DFT results

CsRbGeF4Br2 [I-4m2] was studied in HSE12s, where its unit cell volume (18 atoms) equals 494.5 Å³ and its volume per atom equals 27.47 Å³.
B2AsSb [R3m] was studied in PET-OMAD-S (machine-learned potential), where its unit cell volume (hexagonal axes, Z = 3) equals 188.5 Å³.
Within r2SCAN+rVV10, C7H8Cl2O4 [C2] is found to have a unit cell volume (Z = 4) of 919.0 Å³ and a volume per atom of 10.94 Å³.
barium platinum sulfide (BaPtS3) [P63/mmc] was studied in r2SCAN+rVV10, where its cell volume V (10 atoms) equals 233.0 Å³ and its volume per atom equals 23.30 Å³.
Within rVV10, C7H13ClN2O5 [P21/c] is found to have a volume of the unit cell (112 atoms) of 1007 Å³.
Within PET-MAD-S 1.6 (machine-learned potential), Ag4Sn [C2/m] (remark: doubtful) is found to have a volume of the conventional unit cell of 187.0 Å³ and a number of atoms in the cell of 10.
barium palladium platinum arsenide (BaPd2PtAs2) [I4/mmm] was studied in r2SCAN, where its unit-cell volume equals 279.5 Å³, its number of formula units Z equals 2 and its volume per atom equals 23.29 Å³.
rutile tin dioxide [P42/mnm] was studied in PBE+D3(BJ), where its cell volume equals 74.46 Å³ and its number of atoms in the cell equals 6.
CrCo2 [Cmcm] was studied in r2SCAN+rVV10, where its cell volume V equals 122.5 Å³ and its number of formula units Z equals 4.
Within PBEsol, cadmium manganese selenide (Cd3MnSe4) [Pmm2] is found to have a unit-cell volume of 215.1 Å³ and a number of atoms in the cell of 8.
Within PBEsol, the Pd-Cu-Au-In compound PdCuAuIn [Pmmm] is found to have a volume of the conventional unit cell of 62.94 Å³ and a number of atoms in the cell of 4.
Pb5S4Se [C2/m] was studied in MACE-MPA-0 (machine-learned potential), where its cell volume equals 557.0 Å³ and its number of formula units Z equals 2.
TaVSi [Pnma] was studied in r2SCAN, where its unit cell volume equals 173.7 Å³ and its number of atoms in the cell equals 12.
Within r2SCAN, La6O8(O2) [C2/m] is found to have a cell volume of 558.4 Å³ and a number of atoms in the cell of 32.
W2MoGeC4 [P3m1] was studied in HSE06, where its cell volume equals 99.27 Å³ and its number of atoms in the cell equals 8.
lanthanum tin bromide (La2SnBr2) [R-3m] was studied in r2SCAN+D3(BJ), where its unit-cell volume (hexagonal axes) equals 537.9 Å³ and its number of formula units Z equals 3.
Within r2SCAN+rVV10, silver cadmium gallium telluride (AgCdGaTe3) [Cm] is found to have a conventional cell volume of 380.0 Å³ and a number of atoms in the cell of 12.
Within r2SCAN+rVV10, potassium thallium chloride (KTlCl2) [Fm-3m] is found to have a unit cell volume of 428.8 Å³ and a number of atoms in the cell of 16.
Within PET-OMat-S (machine-learned potential), the Y-Pt-Zn compound Y5PtZn4 [P4/mmm] is found to have a unit cell volume (10 atoms) of 225.5 Å³.
Within PBEsol, the Sr-Pt-Pd compound Sr4PtPd [P-1] is found to have a cell volume V (6 atoms) of 225.4 Å³ and a volume per atom of 37.57 Å³.
lead scandium bismuth oxide (Pb2ScBiO6) [P4/mmm] was studied in MACE-MPA-0 (machine-learned potential), where its volume of the conventional unit cell (Z = 1) equals 149.2 Å³.
BiSb3S4F4 [Pm] was studied in HSE06+D3(BJ), where its volume of the unit cell equals 215.1 Å³ and its number of atoms in the cell equals 12.
CuFeSi2N4 [Pc] was studied in r2SCAN+rVV10, where its unit cell volume (16 atoms) equals 161.9 Å³.
Within BLYP, orthoferrite SmFeO3 is found to have a volume of the conventional unit cell (Z = 4) of 245.6 Å³.
Within PBE, Sn4C3Ge [Amm2] is found to have a unit cell volume (Z = 2) of 312.6 Å³.
Within r2SCAN, Bi2MoO6 [Pca21] is found to have a unit-cell volume of 501.8 Å³ and a number of formula units Z of 4.
Within MACE-MPA-0 (machine-learned potential), tantalum tungsten carbide (TaWC2) [C2/m] is found to have a cell volume V of 260.5 Å³ and a number of atoms in the cell of 24.
the Eu-Nd-Pd compound Eu2NdPd2 [R-3] was studied in PBE+U, where its volume of the unit cell (hexagonal axes, 45 atoms) equals 1305 Å³.
the Ca-Zn-Sn compound CaZn2Sn2 [I4/mmm] was studied in PET-OMat-S (machine-learned potential), where its cell volume (10 atoms) equals 246.4 Å³.
zinc oxide (Zn3O2) [P-4m2] was studied in r2SCAN, where its unit cell volume equals 987.2 Å³ and its number of formula units Z equals 16.
Mg2SeS [P4/mmm] was studied in rSCAN, where its unit cell volume (4 atoms) equals 76.10 Å³.
K2NiF4-type barium orthoplumbate was studied in HSE06, where its volume of the conventional unit cell (Z = 2) equals 246.0 Å³ and its volume per atom equals 17.57 Å³.